Task: estimate the r2SCAN+U result for AgZnNiF6 [C2/c].
Answer: cell volume per atom 12.6 Å^3/atom

Task: estimate the r2SCAN+rVV10 with HSE06 band edges result for the I4/mmm Cs2HgO2(001)/F-43m InAs(110) heterojunction, fit 3.
Answer: hole barrier from the film into the substrate 0.404 eV and electron barrier from the substrate into the film 3.52 eV

Task: estimate the DFT-HSE06 result for monoclinic Sn11Hf35Bi2O96 [P2].
Answer: calculated energy band gap 1.84 eV

Q: What does DFT-r2SCAN give for tetragonal Ir4NiFe3 [I4/mmm]?
A: The maximum integrated spin magnetization within an atomic sphere is 3.26 Bohr magnetons.

Task: estimate the DFT-r2SCAN result for rhombohedral SnGeTe2 [R3m].
Answer: cell volume per atom 30.5 Å^3/atom

Task: estimate the MACE-MPA-0 (machine-learned potential) result for orthorhombic AlCsSeS [Ama2] (+1% uniaxial strain parallel to [001]).
Answer: strain energy 0.117 meV/atom and σ (uniaxial, tension positive) 0.104 GPa

Q: What does r2SCAN and r2SCAN+rVV10 give for monoclinic ZrTe5 [Cm] (remark: signs depend on the cell's orientation)?
A: The Pockels tensor component r42 is 17.2 pm/V, the Pockels tensor component r11 is -7.63 pm/V, the Pockels tensor component r51 is -6.69 pm/V, the Pockels tensor component r62 is -5.68 pm/V, the Pockels tensor component r21 is -4.94 pm/V and the Pockels tensor component r53 is -2.23 pm/V.

Q: What does DFT-r2SCAN give for trigonal Ga5PdLa3O14 [P321]?
A: The compression modulus is 142 GPa.

Q: What does DFT-HSE06 give for triclinic C20H6F10N2 [P-1]?
A: The calculated energy band gap is 2.53 eV.

Q: What does DFT-r2SCAN give for Cu2Au4Zn3 [C2/m] (remark: metallic, and in good metals electrons carry most of the heat)?
A: The bulk/shear modulus ratio is 5.10, the v_l is 3.57 km/s, the v_t is 1.41 km/s, the average speed of sound is 1.60 km/s, the Debye temp. is 193 K and the minimal lattice thermal conductivity (k_min) is 0.58 W/mK.

Q: What does r2SCAN+D3(BJ) give for ZrSn2Se6 [P-31c] (on the lattice of ZrSn2S6)?
A: The average nearest-neighbor distance is 2.665 Å and the mean bond length between the Se site and its 3 nearest neighbours is 2.668 Å.

Q: What does r2SCAN+rVV10 with HSE06 band edges give for the P2_12_12_1 Ag2GeO3(011)/P4_2/mnm MnF2(100) heterojunction?
A: The hole barrier from the film into the substrate is 0.708 eV and the electron barrier from the substrate into the film is -2.87 eV.